Simulation summary

monoclinic BaWN₃ (P2₁/c); r2SCAN meta-GGA; unit cell volume (20 atoms): 335.4 Å³
perovskite YGaO₃; r2SCAN meta-GGA; unit cell volume: 219.5 Å³; number of formula units Z: 4
monoclinic ordered HfS₁.₅Te₀.₂₅Se₀.₂₅ (Pm); PBE+D3(BJ); unit cell volume (12 atoms): 282.2 Å³
hexagonal Hf₂Zr₂Al₃ (P6/mmm); GGA-PBEsol; unit cell volume: 133.3 Å³; number of atoms in the cell: 7; volume per atom: 19.05 Å³
orthorhombic Ag₂ClF₂ (Fddd); optB88-vdW; unit cell volume: 696.2 Å³; number of atoms in the cell: 40
monoclinic Ba₂SnPbO₆ (C2/m); HSE06 hybrid DFT; unit cell volume (Z = 2): 295.1 Å³
rhombohedral ScGaF₆ (R3̄); DFT-LDA; unit cell volume (hexagonal axes, Z = 3): 290.3 Å³
tetragonal Sc₂VAsO₈ (I4̄m2); HSE06 hybrid DFT; unit cell volume: 280.0 Å³; number of formula units Z: 2
RbTlSe2 (I-42d); r²SCAN+rVV10; unit cell volume: 545.1 Å³; number of atoms in the cell: 16
monoclinic SnCl₂F₂ (P2/c); rev-vdW-DF2; unit cell volume: 227.5 Å³; number of atoms in the cell: 10
tetragonal HfNbRuZn (I4/mmm); PET-OMAD-S (machine-learned potential); unit cell volume: 260.1 Å³; number of formula units Z: 4; volume per atom: 16.26 Å³
WTaSi2 (Pmc21); r2SCAN meta-GGA; unit cell volume (Z = 2): 117.6 Å³
monoclinic KRbNbBr₂I₄ (C2); r2SCAN meta-GGA; unit cell volume (18 atoms): 693.8 Å³; volume per atom: 38.55 Å³
tetragonal Ba₂Sc₄Pt₃Sb₄S₂ (P4̄m2); r2SCAN meta-GGA; unit cell volume (15 atoms): 375.3 Å³
hexagonal BaSe₂ (P6₃/mmc); HSE06+D3; unit cell volume: 226.0 Å³; number of formula units Z: 2
rhombohedral BaAgNiMn₃F₁₁ (R3c); r2SCAN meta-GGA; unit cell volume (hexagonal axes): 1361 Å³; number of formula units Z: 6